Computed values

HSE06 hybrid DFT run on O3Y2 [R-3c] finished: HSE06 lattice thermal conductivity in the a direction at 300 K from the phonon BTE = 13.00 W/(m K), BTE-calculated LTC along the b axis at 300 K using HSE06 = 13.00 W/(m K), component of the lattice thermal conductivity tensor along c at 300 K (DFT-HSE06, BTE) = 12.17 W/(m K), cutoff MFP giving half of the total lattice thermal conductivity at 300 K by the BTE with the HSE06 hybrid functional = 89.8 nm, isotopically pure mean κL at 300 K (HSE06, BTE) = 12.72 W/(m K), four-phonon scattering fraction for heat-carrying phonons at 300 K (BTE, HSE06) = 3.0 %; vs experiment: O3Y2 (Ia-3): thermal conductivity = 14 W/(m K) (293 K); O3Y2 (bixbyite, Ia-3): thermal conductivity = 13 W/(m K) (300 K)